formula	space group	system	theory	remark	result
K2Cd(SeO3)2	R-3m	N dopant on an O site (N_O)	r2SCAN with HSE06 band edges	-	no-phonon line energy for electron trapping by the defect in charge state 0 3.21 eV; E_rel (e⁻ capture at q = 0) 0.97 eV; mean energy of the phonons coupled to electron capture by a center of charge 0 56 meV; lower bound on the Huang–Rhys factor S for electron capture in charge state 0 17.4; classical CC-diagram barrier to nonradiative electron trapping by a defect of charge 0 1.29 eV; luminescence band maximum for radiative capture of an electron by the defect with charge 0 2.24 eV
amorphous Si25.6Al11.5O52.3N10.7	-	-	r2SCAN	a learned potential made the glass	total dielectric constant (electronic + ionic) 5.560
La2Ti2O5Se2	C2/m	-	HSE06 + spin-orbit coupling	-	intrinsic conductivity per unit relaxation time (σ/τ) at T = 900 K 0.00063 ×10¹⁸ per Ω m s
Sc5Rh4Sn	P4/mmm	-	r2SCAN	-	mean Sc Bader volume 10.7 Å^3; mean Rh Bader volume 23.6 Å^3; mean Sn Bader volume 30.8 Å^3
Rh5Ir3	Pmm2	-	r2SCAN	-	color coordinate L* 92; CIELAB a* (+ red, − green) -1; b* 2; C* value in CIELAB color space 3
SrCa2BiN	P4/mmm	at a temperature of 300 K	r2SCAN+rVV10	-	phononic part of the thermal conductivity 4.3 W/mK; k_L (no isotope scattering) 4.4 W/mK; κ_ph with boundary scattering for 100 nm grains 3.4 W/mK; thermal diffusivity of the lattice 2.8 mm²/s; C_V/V 1.55 MJ/(m³ K); C_v-weighted anharmonic phonon linewidth as % of frequency 2.2
ordered Cs0.5K0.5SnSb	P3m1	-	r2SCAN+rVV10 shifted to the HSE06 gap	-	real part of the refractive index at 589 nm with the electric field perpendicular to c 4.38; c-axis refractive index at 589 nm 3.19
(001)-oriented TlRuI3 surface	Pnma	-	r2SCAN+rVV10	-	specific surface energy 0.3 J/m^2
AgInSiSe4	I-4	-	r2SCAN+rVV10	-	mean Bader effective charge Q_B of Ag 0.33 e; mean Bader effective charge Q_B of In 1.14 e; mean Bader effective charge Q_B of Si 2.20 e; mean Bader effective charge Q_B of Se -0.92 e
ordered Mg0.25Cd0.75Te	I-42m	-	HSE06 + spin-orbit coupling	-	S_a (undoped, 900 K) -620 μV/K; c-axis Seebeck coefficient α_c (undoped, T = 900 K) -611 μV/K
C16H14Cl2Cu2N2O2	P21/c	-	r2SCAN+rVV10	-	enthalpy of formation -0.2 eV/atom
Ti3TaGa2C2	P3m1	-	r2SCAN	-	DOS at the Fermi level (SOC included) 0.35 per eV per atom